Simulation summary

According to r2SCAN, CrMnFe2 in Immm has an absolute value of eQV_zz/h at the manganese nucleus of 35.5 MHz, a highest-frequency Mn NQR line of 9.84 MHz, a Fe-site Vzz of 3.78 ×10²¹ V/m² and a η of the EFG at Fe of 0.49.

According to r2SCAN, LaNiSb in P-6m2 has an absolute value of eQV_zz/h at the nickel nucleus of 24.8 MHz, a highest-frequency Ni NQR line of 12.4 MHz, a Sb-site Vzz of -4.61 ×10²¹ V/m², a η of the EFG at Sb of 0.00, an absolute value of eQV_zz/h at the antimony nucleus of 60.5 MHz and a highest-frequency Sb NQR line of 18.2 MHz.

According to r2SCAN, MgNiGa6 in R-3m has an absolute value of eQV_zz/h at the nickel nucleus of 3.98 MHz, a highest-frequency Ni NQR line of 1.99 MHz, a Ga-site Vzz of -11.5 ×10²¹ V/m², a η of the EFG at Ga of 0.14, an absolute value of eQV_zz/h at the gallium nucleus of 47.4 MHz and a highest-frequency Ga NQR line of 23.8 MHz.

At the r2SCAN level, Ca2Os2Ge2C in C2/m shows an absolute value of eQV_zz/h at the germanium nucleus of 48.1 MHz, a highest-frequency Ge NQR line of 7.77 MHz, a C-site Vzz of -4.27 ×10²¹ V/m² and a η of the EFG at C of 0.35.

According to r²SCAN+rVV10, Ti2TaS6 in P-31m has an absolute value of eQV_zz/h at the tantalum nucleus of 896 MHz, a highest-frequency Ta NQR line of 192 MHz, a S-site Vzz of -1.27 ×10²¹ V/m², a η of the EFG at S of 0.65, an absolute value of eQV_zz/h at the sulfur nucleus of 2.13 MHz and a highest-frequency S NQR line of 1.14 MHz.

According to r2SCAN, CaCo2B2 in I4/mmm has an absolute value of eQV_zz/h at the cobalt nucleus of 25.7 MHz, a highest-frequency Co NQR line of 5.51 MHz, a B-site Vzz of 1.22 ×10²¹ V/m², a η of the EFG at B of 0.00, an absolute value of eQV_zz/h at the boron nucleus of 1.20 MHz and a highest-frequency B NQR line of 0.599 MHz.

At the r2SCAN level, NbRuGe in Pnma shows an absolute value of eQV_zz/h at the ruthenium nucleus of 23.1 MHz, a highest-frequency Ru NQR line of 6.46 MHz, a Ge-site Vzz of 2.27 ×10²¹ V/m², a η of the EFG at Ge of 0.14, an absolute value of eQV_zz/h at the germanium nucleus of 10.8 MHz and a highest-frequency Ge NQR line of 1.79 MHz.

According to r²SCAN+rVV10, C6H16N2O10Te2V2 in P-1 has an absolute value of eQV_zz/h at the vanadium nucleus of 3.69 MHz, a highest-frequency V NQR line of 0.706 MHz, a Te-site Vzz of -58.9 ×10²¹ V/m² and a η of the EFG at Te of 0.34.

According to r2SCAN, Ba2MgZn4In3 in P-4m2 has an absolute value of eQV_zz/h at the magnesium nucleus of 0.333 MHz and a highest-frequency Mg NQR line of 0.100 MHz.

According to r2SCAN, Sr2MgNi3As4 in P-4m2 has an absolute value of eQV_zz/h at the magnesium nucleus of 0.244 MHz and a highest-frequency Mg NQR line of 0.073 MHz.

At the r²SCAN+U level, NaMgMnCl6 in C2/c shows an absolute value of eQV_zz/h at the magnesium nucleus of 4.51 MHz, a highest-frequency Mg NQR line of 1.33 MHz, a Mn-site Vzz of -4.43 ×10²¹ V/m², a η of the EFG at Mn of 0.00, an absolute value of eQV_zz/h at the manganese nucleus of 35.3 MHz and a highest-frequency Mn NQR line of 10.6 MHz.

At the r²SCAN+U level, Cs2CoF4 in I4/mmm shows an absolute value of eQV_zz/h at the cobalt nucleus of 90.6 MHz and a highest-frequency Co NQR line of 19.1 MHz.

At the r²SCAN+U level, Sr2BiNiO6 in P21/c shows an absolute value of eQV_zz/h at the bismuth nucleus of 224 MHz, a highest-frequency Bi NQR line of 37.2 MHz, a Ni-site Vzz of -0.96 ×10²¹ V/m², a η of the EFG at Ni of 0.22, an absolute value of eQV_zz/h at the nickel nucleus of 3.78 MHz and a highest-frequency Ni NQR line of 1.90 MHz.

At the r2SCAN level, VNiRhPt in I-4m2 shows an absolute value of eQV_zz/h at the nickel nucleus of 9.50 MHz, a highest-frequency Ni NQR line of 4.78 MHz and a Rh-site Vzz of 3.12 ×10²¹ V/m².

According to r2SCAN, YFe2BC in Cmcm has an absolute value of eQV_zz/h at the boron nucleus of 0.793 MHz, a highest-frequency B NQR line of 0.398 MHz, a C-site Vzz of -1.29 ×10²¹ V/m² and a η of the EFG at C of 0.65.

According to r²SCAN+U, Sr4NiTaO8 in Cmmm has an absolute value of eQV_zz/h at the tantalum nucleus of 536 MHz and a highest-frequency Ta NQR line of 115 MHz.

According to r2SCAN, VMn2Pd9 in P4/mmm has an absolute value of eQV_zz/h at the manganese nucleus of 2.17 MHz and a highest-frequency Mn NQR line of 0.651 MHz.

At the r²SCAN+U level, LaCoSeO6 in P312 shows an absolute value of eQV_zz/h at the oxygen nucleus of 7.98 MHz and a highest-frequency O NQR line of 2.19 MHz.

At the r2SCAN level, Co2CrGe in P4/mmm shows an absolute value of eQV_zz/h at the chromium nucleus of 5.17 MHz, a highest-frequency Cr NQR line of 2.59 MHz, a Ge-site Vzz of 6.16 ×10²¹ V/m², a η of the EFG at Ge of 0.00, an absolute value of eQV_zz/h at the germanium nucleus of 29.2 MHz and a highest-frequency Ge NQR line of 4.86 MHz.

At the r²SCAN+U level, Sr2TaMoO6 in P21/c shows an absolute value of eQV_zz/h at the tantalum nucleus of 119 MHz, a highest-frequency Ta NQR line of 24.3 MHz, a Mo-site Vzz of 0.53 ×10²¹ V/m², a η of the EFG at Mo of 0.17, an absolute value of eQV_zz/h at the molybdenum nucleus of 0.283 MHz and a highest-frequency Mo NQR line of 0.084 MHz.

According to r2SCAN, Zr2Cu4GaAl in P-3m1 has an absolute value of eQV_zz/h at the gallium nucleus of 27.0 MHz, a highest-frequency Ga NQR line of 13.5 MHz, an Al-site Vzz of 2.66 ×10²¹ V/m², a η of the EFG at Al of 0.00, an absolute value of eQV_zz/h at the aluminum nucleus of 9.44 MHz and a highest-frequency Al NQR line of 2.83 MHz.

According to r2SCAN, La2Co2Al2C in C2/m has an absolute value of eQV_zz/h at the cobalt nucleus of 38.4 MHz, a highest-frequency Co NQR line of 7.88 MHz, an Al-site Vzz of -2.08 ×10²¹ V/m², a η of the EFG at Al of 0.91, an absolute value of eQV_zz/h at the aluminum nucleus of 7.39 MHz and a highest-frequency Al NQR line of 1.98 MHz.

At the r²SCAN+U level, Ag2CuMnO4 in P2/m shows an absolute value of eQV_zz/h at the manganese nucleus of 67.6 MHz and a highest-frequency Mn NQR line of 19.6 MHz.

According to r2SCAN, Y4CuIn in C2/c has an absolute value of eQV_zz/h at the indium nucleus of 149 MHz and a highest-frequency In NQR line of 22.9 MHz.